szomolnokite (FeSO₄·H₂O); optB86b-vdW; spin magnetic moment μ_S on the iron atom 3.33 Bohr magnetons